Computed values

LaBiIn2Se4 in P2/m was studied in r2SCAN+rVV10, where its states at Fermi level with spin-orbit coupling equals 0.02 per eV per atom.
FePt12Zn3 in P4/mmm was studied in r2SCAN, where its states at Fermi level with spin-orbit coupling equals 0.80 per eV per atom and its cohesive energy with spin-orbit coupling equals 4.75 eV/atom.
Within r2SCAN, MgPtZn in Cmcm is found to have a states at Fermi level with spin-orbit coupling of 0.35 per eV per atom and a cohesive energy with spin-orbit coupling of 3.40 eV/atom.
Within r2SCAN+rVV10, La4Sb2AsN2 in C2/m is found to have a states at Fermi level with spin-orbit coupling of 0.32 per eV per atom.
Within r2SCAN, Ta4GaAlB2 in P-6m2 is found to have a states at Fermi level with spin-orbit coupling of 0.22 per eV per atom.
Ta2NbV in P4/mmm was studied in r2SCAN, where its states at Fermi level with spin-orbit coupling equals 1.23 per eV per atom and its cohesive energy with spin-orbit coupling equals 6.50 eV/atom.
Ta5VW2 in I4/mmm was studied in r2SCAN, where its states at Fermi level with spin-orbit coupling equals 0.98 per eV per atom and its cohesive energy with spin-orbit coupling equals 7.21 eV/atom.
IrGa5 in I4/mcm was studied in r2SCAN, where its states at Fermi level with spin-orbit coupling equals 0.32 per eV per atom.
Mg3NbIr4 in P4/mmm was studied in r2SCAN, where its states at Fermi level with spin-orbit coupling equals 0.22 per eV per atom and its cohesive energy with spin-orbit coupling equals 5.18 eV/atom.
PtCuGa in C2/m was studied in r2SCAN, where its states at Fermi level with spin-orbit coupling equals 0.28 per eV per atom.
Within r2SCAN, Sr2Pd4In3Sb in P-4m2 is found to have a states at Fermi level with spin-orbit coupling of 0.37 per eV per atom.
La8IrGa3 in P63mc was studied in r2SCAN, where its states at Fermi level with spin-orbit coupling equals 0.54 per eV per atom.
Within r2SCAN, Dy5Ir4Si10 in P4/mbm is found to have a states at Fermi level with spin-orbit coupling of 0.37 per eV per atom.
Within r2SCAN, Bi2HgIrO8 in Cmmm is found to have a states at Fermi level with spin-orbit coupling of 0.19 per eV per atom.
Ag5Te2Se2 in C2/m was studied in r2SCAN+rVV10, where its states at Fermi level with spin-orbit coupling equals 0.30 per eV per atom.
Within r2SCAN, HfV14W in Cmmm is found to have a states at Fermi level with spin-orbit coupling of 1.25 per eV per atom and a cohesive energy with spin-orbit coupling of 4.87 eV/atom.
Mg2PtCu in Fm-3m was studied in r2SCAN, where its states at Fermi level with spin-orbit coupling equals 0.31 per eV per atom and its cohesive energy with spin-orbit coupling equals 3.62 eV/atom.
Within r2SCAN+rVV10, YbInBr4 in P2/m is found to have a states at Fermi level with spin-orbit coupling of 1.24 per eV per atom.
Hf2MnPd in Fm-3m was studied in r2SCAN, where its states at Fermi level with spin-orbit coupling equals 0.96 per eV per atom.
Within r2SCAN, K5Np3O12 in P-62m is found to have a states at Fermi level with spin-orbit coupling of 0.69 per eV per atom.
La2AgAu4Zn3 in P-4m2 was studied in r2SCAN, where its states at Fermi level with spin-orbit coupling equals 0.56 per eV per atom.
Nb12Al3Sn in Pmmm was studied in r2SCAN, where its states at Fermi level with spin-orbit coupling equals 1.32 per eV per atom.
FeNi6Sb in P-6m2 was studied in r2SCAN, where its states at Fermi level with spin-orbit coupling equals 0.80 per eV per atom.
Within r2SCAN, Ca7Sn6 in Pnma is found to have a states at Fermi level with spin-orbit coupling of 0.48 per eV per atom.